Computed values

ReAl6 [Cmcm] was studied in r2SCAN meta-GGA, where its unit-cell volume equals 448.6 Å³ and its number of atoms in the cell equals 28. Within r2SCAN meta-GGA, SrPdAuSn2 [P4/nmm] is found to have a cell volume V (10 atoms) of 240.3 Å³. Within r2SCAN+rVV10, La5Te5S2 [C2/m] is found to have a volume of the unit cell (24 atoms) of 797.0 Å³ and a volume per atom of 33.21 Å³. Within r2SCAN meta-GGA, Sr2ScTeO6 [R-3] is found to have a unit cell volume (hexagonal axes, 30 atoms) of 406.2 Å³. ZrGa2Al [I-4m2] was studied in r2SCAN+SOC, where its unit cell volume equals 138.1 Å³ and its number of atoms in the cell equals 8. B11 TiCu was studied in EAM (force field), where its unit cell volume equals 59.38 Å³ and its number of atoms in the cell equals 4. Within r2SCAN meta-GGA, Bi31CoO32Se16 [P4mm] is found to have a cell volume of 1486 Å³, a number of atoms in the cell of 80 and a volume per atom of 18.58 Å³. Pb2TbUS6 [R3] was studied in r2SCAN+rVV10, where its unit cell volume (hexagonal axes, Z = 3) equals 799.5 Å³. Within MS1, MgSn3 [I4/mmm] is found to have a volume of the unit cell (Z = 2) of 200.1 Å³ and a volume per atom of 25.01 Å³. ordered Cd0.5Hg0.5Te0.5Se0.5 [R3m] was studied in PET-OMAD-S (machine-learned potential), where its volume of the conventional unit cell (hexagonal axes, 12 atoms) equals 377.6 Å³. BaGa2Te4 [Cccm] was studied in AM05, where its volume of the unit cell (Z = 4) equals 985.1 Å³ and its volume per atom equals 35.18 Å³. Within PET-OMAD-S (machine-learned potential), CaMgTe2 [R-3m] is found to have a cell volume (hexagonal axes, Z = 3) of 339.6 Å³.